Calculated properties

Formula, Space group, Functional, Remark, Result
monoclinic Fe2CoPd, P2/m, PBE, -, unit cell volume (4 atoms) 50.77 Å³; volume per atom 12.69 Å³
tetragonal LaAuSb2, P4/nmm, PBEsol, -, unit cell volume 202.1 Å³; number of formula units Z 2
cubic MgYInCu, F-43m, r2SCAN, -, unit cell volume 337.0 Å³; number of formula units Z 4
RbTlTi2O5, Cm, r2SCAN, -, unit cell volume 294.8 Å³; number of formula units Z 2
triclinic Ca18Mg5PtO24, P-1, PBE0, -, unit cell volume (48 atoms) 617.3 Å³; volume per atom 12.86 Å³
cubic CrIn12, Im-3, r2SCAN, not the ground state, unit cell volume (26 atoms) 649.1 Å³
cubic Li3WF6, Fm-3m, PET-MAD-S 1.6 (machine-learned potential), -, unit cell volume 483.6 Å³; number of atoms in the cell 40
hexagonal Sc3Rh3SiP2, P-62m, PBEsol, -, unit cell volume (Z = 1) 133.9 Å³
tetragonal Ni4MnCu3, I4/mmm, PBE, -, unit cell volume (16 atoms) 184.4 Å³; volume per atom 11.53 Å³
monoclinic Hf3C2, C2/m, PET-OMAD-S (machine-learned potential), -, unit cell volume (Z = 2) 146.5 Å³; volume per atom 14.65 Å³
rhombohedral Mg2OsGa3, R-3m, PBEsol, -, "unit cell volume (hexagonal axes, 18 atoms) 294.1 Å³"
tetragonal Li4Au3Sb, I4/mmm, PBEsol, -, unit cell volume 249.8 Å³; number of formula units Z 2
tetragonal AuCu2AsSe4, P-42m, PET-OMAD-S (machine-learned potential), -, unit cell volume (8 atoms) 156.3 Å³
hexagonal CuSe, P6_3mc, PBE+D3(BJ), -, unit cell volume 79.44 Å³; number of atoms in the cell 4
tetragonal RbAuS2, P4/mbm, LDA, -, unit cell volume 197.4 Å³; number of formula units Z 2
ZrNi2Pt, I-4m2, r2SCAN, -, unit cell volume 113.4 Å³; number of formula units Z 2